Simulation summary

formula	symmetry	case	functional	remark	result
BaPd3Ga2	P6/mmm	-	r²SCAN	-	lowest zone-centre optic mode frequency (negative when imaginary) 35.92 1/cm
monoclinic Na<sub>2</sub>CdSnSTe<sub>3</sub>	Cm, #8	-	PBEsol	-	lowest zone-centre optic mode frequency (negative when imaginary) 43.50 1/cm
ZnH2CdO2Cl2	P3m1	-	BEEF-vdW	-	lowest zone-centre optic mode frequency (negative when imaginary) -28.48 1/cm
Zn4AsPN6	Cm	-	PBEsol	-	lowest zone-centre optic mode frequency (negative when imaginary) 123.7 1/cm; mean electronic dielectric constant ε<sub>∞</sub> 5.881; n<sub>avg</sub> (long-wavelength limit, mean over directions) 2.425
tetragonal Ti<sub>2</sub>MoNi	P4/mmm, #123	-	PBEsol	-	lowest zone-centre optic mode frequency (negative when imaginary) 113.9 1/cm; e-ph resistivity at room temperature (I ∥ ab) 26.88 μΩ cm; c-axis resistivity due to electron-phonon scattering at room temperature 36.11 μΩ cm; electron-phonon mass enhancement parameter λ 0.562; conduction-electron mean free path at room temperature 3.668 nm
trigonal WHfVO<sub>6</sub>	P312, #149	-	r²SCAN	not the ground state	lowest zone-centre optic mode frequency (negative when imaginary) 105.9 1/cm
triclinic ordered Si<sub>0.5</sub>Ge<sub>0.5</sub>O<sub>2</sub>	P1, #1	-	PBEsol	-	lowest zone-centre optic mode frequency (negative when imaginary) 61.83 1/cm
monoclinic Ga<sub>2</sub>AlP<sub>2</sub>As	Cm, #8	-0.8% [100] uniaxial strain	r²SCAN	-	lowest zone-centre optic mode frequency (negative when imaginary) 70.02 1/cm; mean electronic dielectric constant ε<sub>∞</sub> 9.144; n<sub>avg</sub> (long-wavelength limit, mean over directions) 3.024
monoclinic YScC	P2/m, #10	+2.4% [010] uniaxial strain	PET-OMat-S (machine-learned potential)	-	lowest zone-centre optic mode frequency (negative when imaginary) 123.3 1/cm
tetragonal Ti<sub>3</sub>In	I4/mmm, #139	uniaxial strain ∥ [001]: +2%, transverse dimensions constant	MACE-MPA-0 (machine-learned potential)	-	lowest zone-centre optic mode frequency (negative when imaginary) 116.0 1/cm
Ba3AsBr3	Pm-3m	-	PBEsol	-	lowest zone-centre optic mode frequency (negative when imaginary) 24.01 1/cm; birefringence n<sub>∥</sub> − n<sub>⊥</sub> relative to the optic axis 0.000
V2Sn	I4/mmm	-	rev-vdW-DF2	-	lowest zone-centre optic mode frequency (negative when imaginary) 173.1 1/cm